Simulation summary

r2SCAN+rVV10 shifted to the HSE06 gap predicts that trigonal SeTe4Zn5 [P3m1] has a calculated absorption threshold measured from the band-gap energy of 0.42 eV, a photon energy hν at the 10 per micron onset of direct absorption of 3.55 eV, a coefficient of direct absorption for 589 nm light of 1.3 per μm and an ideal solar cell efficiency for a 0.5 μm thick absorber with direct absorption only of 18.6 %. BEEF-vdW gives K2CaSnS4 [P2/m] a lowest ω_opt(Γ) (< 0 if imaginary) of 55.86 cm^-1. DFT-r2SCAN predicts that the (010) surface of Cd4Se3S [Pmn21] has a γ_surf of 0.34 J m⁻². DFT-r2SCAN predicts that MnAl10 [Fd-3m] has a bulk elastic modulus of 84 GPa. r2SCAN with HSE06 band edges gives Mg on Ga's site in Na2Ga2GeO6 [C2/m] (remark: further charges may be stable) a number of unpaired electrons (q = 0) of 1 and a number of unpaired electrons (q = -1) of 0.00. DFT-r2SCAN predicts that a (0 0 1)-oriented surface of monoclinic ClNaO2 [C2/c] (11.4 Å thick film) has an E_vac − E_CBM of 2.26 eV. r2SCAN+rVV10 with HSE06 band edges gives Zr replacing La (Zr_{La}) in orthorhombic AuBaLaSe2Te [Cmcm] (defect formation energy minimized over growth conditions) (remark: further charges may be stable) a formation energy at the VBM for charge state +1 of 0.22 eV, a formation energy at the VBM for charge state 0 of 1.35 eV and a formation energy at the VBM for charge state -1 of 3.24 eV. DFT-HSE06 predicts that monoclinic Br2Cl2LiMnNa [Pm] has a bulk elastic modulus of 19 GPa. r2SCAN+rVV10 with HSE06 band edges predicts that Se vacancy in BaLaAgSe2S [Cmcm] (remark: further charges may be stable) has a number of unpaired electrons (q = +2) of 0.00, a number of unpaired electrons (q = +1) of 1 and a number of unpaired electrons (q = 0) of 0.00. optB88-vdW gives Cd3Zn2Se2S2Te [Imm2] a V/N of 26.9 A^3/atom. PBE0 predicts that Ge replacing Zr next to C replacing O (Ge_{Zr}–C_{O}) in monoclinic O2Zr (remark: some electrons of C_O–Ge_Zr(-4) may be the host's own) has a binding energy (C_{O} (q = -2) + Ge_{Zr} (q = -2) -> (C_{O}–Ge_{Zr}) (q = -4), energy cost of separating the pair) of -0.83 eV. DFT-r2SCAN predicts that orthorhombic Co6Ni5Pt [Immm] has a C11 of 272 GPa, a C12 of 158 GPa, a C13 of 242 GPa, a C22 of 338 GPa, a C23 of 162 GPa and a C33 of 278 GPa. r2SCAN+rVV10 predicts that Pnma TlF3(010) on P42/mnm MgF2(100) has a work of separation per unit area of 1.21 J m⁻², a d_min (film–substrate) of 1.99 Å and a potential step due to the interface dipole of -0.270 eV. r2SCAN+rVV10 predicts that Pm-3m SrTl(110) on Fm-3m Co2MnSi(110) has a work of separation per unit area of 2.40 J m⁻², a d_min (film–substrate) of 2.73 Å and a work function difference (SrTl minus Co2MnSi) of -1.66 eV. DFT-HSE06 predicts that monoclinic Br4MnNaTl [P21/m] has a calculated band-gap energy of 4.50 eV. DFT-r2SCAN predicts that Ba3Bi2ScO9 [P-3m1] has an abs(C_Q) for Sc of 2.85 MHz and a highest Sc NQR frequency of 0.610 MHz. r2SCAN with HSE06 band edges predicts that La replacing Ca (La_{Ca}) in monoclinic Ca4O9Ta2 [P21/c] (4e site (0.29, 0.5, 0.77)) (remark: further charges may be stable) has a trap level E_t − E_v (+/0) of 4.90 eV and a trap depth E_c − E_t (+/0) of 0.68 eV. PBEsol+D3(BJ) predicts that tetragonal Cs2I4Te [I4/mmm] has a hole conductivity effective mass (directional harmonic mean) of 4.758 m₀. DFT-r2SCAN predicts that trigonal Cs2F6GaLi [P-3m1] has a √⟨u²⟩ per Cartesian component for Cs at 0 K of 0.049 Å, a √⟨u²⟩ per Cartesian component for Li at 0 K of 0.093 Å, a √⟨u²⟩ per Cartesian component for Ga at 0 K of 0.043 Å and a √⟨u²⟩ per Cartesian component for F at 0 K of 0.068 Å. DFT-PBEsol gives the (100) surface of LuVO3 [Pnma] (8.3 Å film) an E_vac − E_F of 3.51 eV. DFT-r2SCAN gives Mg2SnGeN4 [Pmn21] a centre of the most intense infrared absorption band of 578 cm^-1, an intensity of the strongest infrared line of 1246 km/mol, a total IR intensity of 7053 km/mol and a maximum polar LO phonon wavenumber of 773 cm^-1. GW (G0W0@r2SCAN) predicts that ZnCr2F12 [P-1] has a VBM splitting between the two spin channels of 1.77 eV, a magnitude of the conduction-band-edge exchange splitting of 0.73 eV, a QP weight at the VBM of 0.66 and a spectral weight of the quasiparticle peak at the CBM of 0.66. r2SCAN+SOC gives cubic Co4HfZn [F-43m] a Hf orbital moment for magnetization along the a axis of -0.026 Bohr magnetons and a Co orbital moment for magnetization along the a axis of 0.084 Bohr magnetons. r2SCAN+U shifted to the HSE06 gap gives triclinic K2Fe(SO4)2·2H2O [P-1] a refractive index at 589 nm in a direction 7° from the b axis of 1.58, an index of refraction at 589 nm almost perpendicular to the ab-plane of 1.60 and a n (λ = 589 nm, E nearly ⊥ bc) of 1.60.